We ran DFT-r2SCAN on HfNi6Ga6 (Immm) and found that its total spin moment per formula unit is 1.11 μB.